formula  functional  specific interface energy γ_i [J/m2]
film of ZrAg on α-Ga2O3 (0001)  r²SCAN  -4.21
film of ZrGe on AlN (0001)  r²SCAN  2.25
film of Sc5Pb3 on GaSb (001)  r²SCAN  -0.52
Cr on H-terminated diamond(111)  r²SCAN  2.54
film of W5Si3 on Si (111)  r²SCAN  1.38
film of CaAl2 on Ga2AsSb (001)  r²SCAN  -0.18
film of Y3Si5 on Cd2SeTe (110)  r²SCAN  -0.311
film of YRh on InAlAs2 (001)  r²SCAN  -0.25
film of AuCu on ZnTe (110)  r²SCAN  0.80
Tb on BeTe(110)  r²SCAN  -1.30
film of Au2Bi on 4H-SiC (0001)  r²SCAN  1.06
film of NiSb2 on ZnTe (001)  r²SCAN  0.92
film of V on BP (001)  r²SCAN  0.571
film of ScGe on Cd2SeTe (001)  r²SCAN  -0.67
film of IrO2 on InGaP2 (001)  r²SCAN  -1.36
film of VIr3 on AlGaN2 (000-1)  r²SCAN  2.32
Ca3Au on InGaP2(001)  r²SCAN  -1.80
film of Na on InAlP2 (001)  r²SCAN  -0.391
film of Ta2Ni on β-Ga2O3 (001)  r²SCAN  -1.14
film of Nb5Si3 on SiGe (001)  r²SCAN  1.48
film of ScAl3 on AlGaN2 (0001)  r²SCAN  1.04
film of TaGe2 on 6H-SiC (000-1)  r²SCAN  2.33
film of Hf5Ge3 on AlP (001)  r²SCAN  0.66
Er3Si5 on Si(111), with segregated Te  r²SCAN  0.73